Calculated properties

compound & symmetry & method & lowest optical phonon at the zone centre (negative if imaginary) [cm⁻¹] \\
\hline
K5Cl4I & P4/mmm & PET-MAD-S 1.6 (machine-learned potential) & -48.68 \\
Ba2N & R-3m & DFT-PBEsol & 60.75 \\